First-principles data

- HfSb$_{2}$ (I4/mcm): DFT-r2SCAN unit cell volume (Z = 4) 286.7 Å³
- WPt7 (I4/mmm): LAK unit cell volume (Z = 2) 256.4 Å³